First-principles data

Formula & Space group & System & Functional & Remark & Energy relative to the R3 ordering with 100% unlike pairs [meV/atom] \\
\hline
HgMgNa$_2$F$_6$ & #146 & R3 order with 46% unlike pairs & vdW-DF & doubtful: it includes the strain energy of another functional's geometry & 31.26 \\